Computed values

orthorhombic CeSi (Pnma)
functional: r²SCAN
energy of formation: -0.74 eV/atom

monoclinic BaIn11Sn (C2/m)
functional: r²SCAN
electrons per atom (filled shells, Ba 5p): 6.0
band centre from the Fermi level (filled shells, Ba 5p): -14.47 eV
electrons per atom (filled shells, In 5s): 1.3
band centre from the Fermi level (filled shells, In 5s): -4.74 eV
electrons per atom (filled shells, In 5p): 1.8
band centre from the Fermi level (filled shells, In 5p): -3.44 eV

Mn7NiN2 (P4/mmm), on the lattice of Mn7PdN2
functional: BEEF-vdW
remark: doubtful
density of states within about 0.2 eV of the Fermi level: 0.875 states/eV per atom
spin polarisation near the Fermi level: -22.80 %
largest spin moment on one atom: 3.130 μB

rhombohedral Sr3MgPdO6 (R-3c), CB electrons
functional: HSE06 + SOC
remark: The electrons are so heavy that they may hop rather than move in bands, which the calculation assumes
Seebeck coefficient at 600 K (doping 1e+18 per cm³): -869 μV/K
Seebeck coefficient at 600 K (doping 1e+19 per cm³): -671 μV/K
Seebeck coefficient at 600 K (doping 1e+20 per cm³): -472 μV/K
Seebeck coefficient at 600 K (doping 1e+21 per cm³): -273 μV/K

MnSnSbO6 (C2/c)
functional: r²SCAN+U
field gradient Vzz (Mn): -4.37 ×10²¹ V/m²
field gradient's asymmetry (Mn): 0.65
quadrupole coupling size (Mn): 34.9 MHz
highest NQR line (Mn): 9.78 MHz
field gradient Vzz (Sn): -12.9 ×10²¹ V/m²
field gradient's asymmetry (Sn): 0.67

monoclinic EuBiO2I (P2_1/m)
functional: r²SCAN
magnetisation: 0.67 T

Ta5WCN5 (Pm), F substituting for N (site 1 of 5), 1 in 10
functional: r²SCAN
lattice constant a: 5.236 Å
lattice constant b: 2.919 Å
lattice constant c: 9.048 Å
mean distance from the doped site to its 5 nearest neighbours: 2.276 Å
change in volume per atom: 1.337 %

MgI2(0001) [P-3m1] on an YScO3(110) [Pnma] substrate
functional: r²SCAN+rVV10
work of separation: 0.26 J/m²
shortest distance across: 3.17 Å
interface dipole: 0.03 eV

P-4m2 CdZnTe2(100) [zincblende (110)] on P-31m BaSb2O6(10-11)
functional: r²SCAN+rVV10 with HSE06 band edges
valence offset (film less substrate): 3.36 eV
conduction offset (film less substrate): 0.03 eV

tetragonal ErFe4Al8 (I4/mmm)
functional: r²SCAN
colour CIELAB (L*): 75
colour CIELAB (a*): 4
colour CIELAB (b*): 0.00
colour CIELAB (C*): 4

(0001) rhombohedral Y2AgZn16 surface (R3m)
functional: r²SCAN
surface energy: 1.15 J/m2

Au(111) [Fm-3m] on a Nb2GaC(0001) [P6_3/mmc] substrate
functional: r²SCAN+rVV10
work of separation: 4.17 J/m²
shortest distance across: 2.68 Å
contact potential: 0.382 eV